At the GFN1-xTB (tight binding) level, Ga4PAs3 [Pc] shows a conventional cell volume of 377.9 Å³, a number of formula units Z of 2 and a volume per atom of 23.62 Å³.
At the DFT-r2SCAN level, intermetallic Sc6MgZn5 [Immm, #71] shows a volume of the unit cell of 459.1 Å³ and a number of atoms in the cell of 24.
According to SevenNet-0 (machine-learned potential), the potassium manganese rhenium fluoride K2MnReF12 [R-3m, #166] has a cell volume (hexagonal axes) of 750.2 Å³, a number of atoms in the cell of 48 and a volume per atom of 15.63 Å³.
At the DFT-r2SCAN level, intermetallic BaCdTl [Pnma, #62] shows a volume of the unit cell (12 atoms) of 397.3 Å³ and a volume per atom of 33.11 Å³.
According to DFT-r2SCAN, LiEuO2 [Pnma] has a unit cell volume (Z = 4) of 210.1 Å³ and a volume per atom of 13.13 Å³.
At the r²SCAN+D3(BJ)-ATM level, the francium cesium titanium chloride FrCsTiCl6 [F-43m, #216] shows a unit cell volume of 1097 Å³, a number of atoms in the cell of 36 and a volume per atom of 30.48 Å³.
According to DFT-r2SCAN, the barium strontium bismuth oxide Ba3SrBi4O10 [Pmc2_1, #26] has a unit-cell volume of 757.7 Å³, a number of atoms in the cell of 36 and a volume per atom of 21.05 Å³.
At the BLYP level, wurtzite MgO [P63mc] shows a cell volume (4 atoms) of 50.65 Å³.
At the r²SCAN+rVV10 level, TiNbB2F2 [P3m1] shows a conventional cell volume (Z = 1) of 63.42 Å³.
According to DFT-PBE, Be3PBi [Pmm2, #25] has a unit cell volume (5 atoms) of 82.35 Å³ and a volume per atom of 16.47 Å³.
At the DFT-HSE06 level, the niobium ruthenium germanide NbRu2Ge [Fm-3m, #225] shows a cell volume V (16 atoms) of 230.7 Å³ and a volume per atom of 14.42 Å³.
According to DFT-r2SCAN, the palladium silver telluride Pd2AgTe [Fm-3m, #225] has a unit cell volume of 282.2 Å³ and a number of formula units Z of 4.
At the DFT-r2SCAN level, NaSb(BO3)2 [R-3] shows a unit-cell volume (hexagonal axes) of 320.4 Å³ and a number of formula units Z of 3.
According to DFT-r2SCAN, intermetallic YHfRu2 [Fm-3m, #225] has a volume of the unit cell of 288.2 Å³ and a number of formula units Z of 4.
According to DFT-PBEsol, the calcium bismuth niobium oxide Ca2BiNbO6 [P4/mmm, #123] has a volume of the unit cell of 146.6 Å³, a number of formula units Z of 1 and a volume per atom of 14.66 Å³.
According to DFT-r2SCAN, intermetallic La4Ag8MgIn3 [Pm-3m, #221] has a unit cell volume of 374.7 Å³, a number of atoms in the cell of 16 and a volume per atom of 23.42 Å³.
According to DFT-r2SCAN, the copper titanium tantalum oxide Cu3Ti2Ta2O12 [C2/m, #12] has a unit cell volume (38 atoms) of 411.2 Å³.
According to DFT-HSE06, orthorhombic cadmium diphosphide has a unit cell volume of 281.1 Å³ and a number of atoms in the cell of 12.
At the DFT-PBEsol level, the calcium lanthanum aluminum oxide Ca2LaAlO [P4/mmm, #123] shows a unit-cell volume (Z = 1) of 114.4 Å³.
According to DFT-r2SCAN, the magnesium mercury zinc selenide MgHgZn2Se4 [P3m1, #156] has a conventional cell volume (8 atoms) of 202.0 Å³ and a volume per atom of 25.25 Å³.
At the HSE12 level, intermetallic CaPd2Zn2 [I4/mmm, #139] shows a conventional cell volume of 191.4 Å³ and a number of atoms in the cell of 10.
According to DFT-r2SCAN, La24Ti11GeO60 [Pm] has a unit cell volume (96 atoms) of 1484 Å³.
At the DFT-r2SCAN level, the sodium lithium ruthenium oxide Na3LiRu2O6 [C2/m, #12] shows a cell volume of 254.6 Å³ and a number of formula units Z of 2.
According to DFT-PBE, MgCuO2 [Pmn21] has a volume of the unit cell (8 atoms) of 95.98 Å³.
At the SevenNet-0 (machine-learned potential) level, intermetallic CaBi2 [Cmcm, #63] shows a unit cell volume (12 atoms) of 378.9 Å³.
At the DFT-PBEsol level, CdLaCuAsP [Cm, #8] shows a cell volume (Z = 6) of 640.9 Å³ and a volume per atom of 21.36 Å³.
At the DFT-r2SCAN level, LiAg3Np2S6 [C2/m] shows a unit cell volume of 502.1 Å³ and a number of atoms in the cell of 24.
According to DFT-r2SCAN, HgSc2Se2Te2 [C2, #5] has a unit-cell volume (Z = 2) of 471.5 Å³.
At the r²SCAN0 level, intermetallic YbCd6 [I23, #197] shows a conventional cell volume of 3830 Å³ and a number of atoms in the cell of 168.
At the vdW-DF-C09 level, intermetallic Ca2Ni3Au [R-3m, #166] shows a conventional cell volume (hexagonal axes, 18 atoms) of 291.9 Å³ and a volume per atom of 16.22 Å³.
At the DFT-r2SCAN level, Al3BC3 [P6_3/mmc, #194] shows a unit cell volume of 159.0 Å³ and a number of formula units Z of 2.
At the DFT-PBEsol level, the barium lanthanum bismuth oxide Ba2LaBiO6 [R-3, #148] shows a volume of the conventional unit cell (hexagonal axes, 30 atoms) of 502.8 Å³.